Simulation summary

Cs2CdSnI6 (Fm-3m, #225); PBEsol; unit cell volume 1739 Å³; number of atoms in the cell 40
fluorite TiO2 (Fm-3m); PBE; volume of the conventional unit cell (12 atoms) 113.0 Å³
Pb2Ge3C (P3m1, #156); r²SCAN; cell volume (Z = 1) 146.5 Å³
ordered Hf0.5Ti0.5Te2 (Imma, #74); PBEsol; cell volume V (24 atoms) 670.7 Å³; volume per atom 27.94 Å³
CsTlI3 (Pm-3m, #221); LDA; conventional cell volume (Z = 1) 221.6 Å³
Gd2SnS2I4 (P-3m1, #164); r2SCAN+rVV10; cell volume 315.1 Å³; number of atoms in the cell 9; volume per atom 35.01 Å³
perovskite SrHfS3; r2SCAN+rVV10; unit cell volume (Z = 4) 460.2 Å³
TiWAl6 (P4/mmm); r²SCAN; unit cell volume (Z = 1) 121.0 Å³
Li2Zr2IrPtAlSn (R3m, #160); HSEsol; unit cell volume (hexagonal axes, Z = 3) 381.6 Å³
ordered In0.5Ga0.5Se (I222, #23); PBEsol; unit cell volume 388.8 Å³; number of atoms in the cell 16; volume per atom 24.30 Å³
Zr2BTe (R-3m, #166); r²SCAN; conventional cell volume (hexagonal axes, Z = 3) 235.0 Å³
rutile-type CoF2; PBE; unit cell volume (6 atoms) 71.77 Å³
Hf3Ta2Ir3C (P63/mcm); r²SCAN; conventional cell volume (18 atoms) 292.7 Å³
MgCu2SiSe3Te (Cm); PET-OMat-S (machine-learned potential); cell volume 381.5 Å³; number of atoms in the cell 16; volume per atom 23.84 Å³
BaIrO3 (Pm-3m); CHGNet 0.3.0 (machine-learned potential); cell volume V (Z = 1) 68.15 Å³
BaEu4Li (P4/mmm, #123); PBEsol; volume of the unit cell 229.3 Å³; number of atoms in the cell 6; volume per atom 38.22 Å³
Sr2SiF8 (C2/m, #12); r²SCAN; cell volume V 310.6 Å³; number of atoms in the cell 22
Nb3Ge5 (P21/c, #14); r²SCAN; cell volume (32 atoms) 527.4 Å³; volume per atom 16.48 Å³
MnPtPdNi5 (Pmmm, #47); SevenNet-0 (machine-learned potential); volume of the unit cell (Z = 1) 98.56 Å³
PbAg2Se2 (I4/mmm, #139); r²SCAN; unit cell volume 232.5 Å³; number of atoms in the cell 10; volume per atom 23.25 Å³
La6WO12 (R-3); HSE06; unit cell volume (hexagonal axes) 907.4 Å³; number of formula units Z 3
InGaNSb (P3m1, #156); PBEsol; cell volume V (4 atoms) 85.41 Å³
spinel Co3O4; PBE; unit-cell volume 530.3 Å³; number of atoms in the cell 56
Ge3AsP2 (C2/m); rev-vdW-DF2; unit cell volume 529.2 Å³; number of atoms in the cell 24; volume per atom 22.05 Å³
TiFeCo2Al2 (I4/mmm, #139); r²SCAN; unit cell volume 283.9 Å³; number of formula units Z 4
HfTaNbIr (F-43m, #216); PBEsol; unit-cell volume 270.7 Å³; number of formula units Z 4; volume per atom 16.92 Å³
CsAu2In3 (R-3m); r²SCAN; unit cell volume (hexagonal axes) 1108 Å³; number of atoms in the cell 36
NaZnH3 (Pm-3m, #221); PET-MAD-S 1.6 (machine-learned potential); cell volume 48.65 Å³; number of atoms in the cell 5
W2FeNi6 (C2/m, #12); r²SCAN; unit-cell volume (Z = 2) 209.9 Å³; volume per atom 11.66 Å³
SrMg2Bi2 (P-3m1, #164); r2SCAN+rVV10; volume of the conventional unit cell 158.2 Å³; number of formula units Z 1
Ba2TaNO3 (Cmcm, #63); HSE06; conventional cell volume 453.4 Å³; number of formula units Z 4
PbGe7 (I-42m, #121); LDA; volume of the conventional unit cell (Z = 2) 376.3 Å³